Simulation summary

compound	space group	theory	result
InGaO3	R-3	r²SCAN	rms displacement along one axis (O, 0 K) 5.2 pm; rms displacement along one axis (O, 300 K) 7.0 pm; rms displacement along one axis (Ga, 0 K) 3.5 pm; rms displacement along one axis (Ga, 300 K) 6.1 pm; rms displacement along one axis (In, 0 K) 3.2 pm; rms displacement along one axis (In, 300 K) 6.2 pm
ordered ZnSe$_{0.875}$S$_{0.125}$	No. 216	r²SCAN	rms displacement along one axis (S, 0 K) 5.0 pm; rms displacement along one axis (S, 300 K) 9.2 pm; rms displacement along one axis (Zn, 0 K) 4.8 pm; rms displacement along one axis (Zn, 300 K) 11.0 pm; rms displacement along one axis (Se, 0 K) 4.2 pm; rms displacement along one axis (Se, 300 K) 9.4 pm
MgZn3O4	Cm	r²SCAN	rms displacement along one axis (O, 0 K) 5.4 pm; rms displacement along one axis (O, 300 K) 8.1 pm; rms displacement along one axis (Mg, 0 K) 5.0 pm; rms displacement along one axis (Mg, 300 K) 8.0 pm; rms displacement along one axis (Zn, 0 K) 4.2 pm; rms displacement along one axis (Zn, 300 K) 8.4 pm
AgCd2GaSe2S2	Cm	r²SCAN	rms displacement along one axis (Ag, 0 K) 5.8 pm; rms displacement along one axis (Ag, 300 K) 19.9 pm; rms displacement along one axis (Cd, 0 K) 5.0 pm; rms displacement along one axis (Cd, 300 K) 16.4 pm
chalcopyrite CuAlS2	I-42d	r²SCAN	rms displacement along one axis (Al, 0 K) 5.1 pm; rms displacement along one axis (Al, 300 K) 8.7 pm; rms displacement along one axis (S, 0 K) 4.9 pm; rms displacement along one axis (S, 300 K) 8.6 pm; rms displacement along one axis (Cu, 0 K) 5.3 pm; rms displacement along one axis (Cu, 300 K) 11.9 pm
orthorhombic CaO$_3$Ti	No. 62	r²SCAN	rms displacement along one axis (O, 0 K) 5.6 pm; rms displacement along one axis (O, 300 K) 7.8 pm; rms displacement along one axis (Ca, 0 K) 4.9 pm; rms displacement along one axis (Ca, 300 K) 8.3 pm; rms displacement along one axis (Ti, 0 K) 3.9 pm; rms displacement along one axis (Ti, 300 K) 6.5 pm